Formula; Space group; Method; Result
monoclinic SrAu3Si2; C2/m; DFT-r2SCAN; "volume of the unit cell 484.1 Å³; number of formula units Z 4"
In2SnAs; P63/mmc; MACE-MPA-0 (machine-learned potential); volume of the unit cell (8 atoms) 211.6 Å³
rhombohedral Si2S3; R-3; rev-vdW-DF2; volume of the unit cell (hexagonal axes, Z = 6) 603.3 Å³
rhombohedral BaB2SnO6; R-3; DFT-PBEsol; "volume of the unit cell (hexagonal axes) 385.2 Å³; number of atoms in the cell 30"
monoclinic RbKAuP; P21/m; SevenNet-l3i5 (machine-learned potential); "volume of the unit cell 247.9 Å³; number of formula units Z 2; volume per atom 30.99 Å³"
orthorhombic EuDyRh2As4; Immm; PBE+U; "volume of the unit cell 641.6 Å³; number of formula units Z 4; volume per atom 20.05 Å³"
HfTiNb; C2/m; DFT-r2SCAN; volume of the unit cell (12 atoms) 230.4 Å³
tetragonal V2Ru; I4/mmm; DFT-PBEsol; volume of the unit cell (Z = 2) 77.76 Å³
Hg3Zn2CdSe3Te3; Cm; optB88-vdW; "volume of the unit cell 723.6 Å³; number of formula units Z 2"
Rb2PbSnO4; Pmn21; DFT-r2SCAN; "volume of the unit cell 349.6 Å³; number of formula units Z 2"
HfTiSn; P63/mmc; DFT-r2SCAN; "volume of the unit cell 120.7 Å³; number of atoms in the cell 6"
trigonal Ta3Mn8Zn; P3m1; DFT-r2SCAN; "volume of the unit cell 167.2 Å³; number of formula units Z 1; volume per atom 13.93 Å³"
monoclinic OsMoN4H2; Pm; r2SCAN+rVV10; "volume of the unit cell 71.76 Å³; number of formula units Z 1; volume per atom 8.970 Å³"
monoclinic Gd2MoO6; C2/c; DFT-r2SCAN; "volume of the unit cell 952.6 Å³; number of formula units Z 8"
orthorhombic Sc4Pd4Ag3Au; Imm2; DFT-PBEsol; "volume of the unit cell 411.6 Å³; number of atoms in the cell 24; volume per atom 17.15 Å³"
Li2AlGa2As; P3m1; DFT-PBEsol; "volume of the unit cell (Z = 1) 107.5 Å³; volume per atom 17.92 Å³"